Computed values

CoPd6Ag (space group P4/mmm); r2SCAN meta-GGA; energy of formation: 0.0 eV per atom
diamond cubic Si (space group Fd-3m), As on Si's site next to interstitial Ni; HSE06 hybrid DFT; net spin moment (charge +1): 0 μB
TiNb2Te4Se2 (space group R3m, #160); r2SCAN+rVV10; electrons per atom (filled shells, Ti 3d): 2.6; band centre from the Fermi level (filled shells, Ti 3d): -2.62 eV; electrons per atom (filled shells, Nb 4d): 4.3; band centre from the Fermi level (filled shells, Nb 4d): -2.27 eV; electrons per atom (filled shells, Te 5s): 1.8; band centre from the Fermi level (filled shells, Te 5s): -11.06 eV
Ta3WAs4 (space group P-1, #2); DFT (PBEsol); energy of formation: -0.4 eV per atom
Nb2VFe (space group P4/mmm, #123); r2SCAN meta-GGA; unscreened plasma energy of free electrons: 5.17 eV; lowest plasmon: 10.97 eV; plasmonic quality −ε1/ε2 at 633 nm: 0.15; sunlight absorbed by an opaque piece: 33 %; daylight through a 10 nm film: 15 %; width of hyperbolic range: 0.00 eV
h-WO3 (space group P6/mmm, #191), holes; r2SCAN with spin–orbit coupling (remark: The undoped crystal's own electrons and holes change the coefficient by 10 μV/K or more up to 10¹⁸ per cm³ at 600 K and up to 10¹⁹ at 900 K, and the second set's often at heavier doping and lower temperature too. Those values, of which some even have their sign reversed, hang on the gap, and on giving electrons and holes the same relaxation time. r2SCAN usually makes a gap too narrow. HSE06 gives these bands a gap of 1.68 eV); Seebeck coefficient at 900 K (doping 1e+18 per cm³): -254 μV/K; Seebeck coefficient at 900 K (doping 1e+19 per cm³): 516 μV/K; Seebeck coefficient at 900 K (doping 1e+20 per cm³): 420 μV/K; Seebeck coefficient at 900 K (doping 1e+21 per cm³): 223 μV/K
CoAlCr4S8 (space group F-43m, #216); r2SCAN meta-GGA (remark: without LO-TO splitting); top optical phonon: 423 cm⁻¹
CdB12H12 (space group Cc, #9); r2SCAN+rVV10; mean electron mass: 3.30 electron masses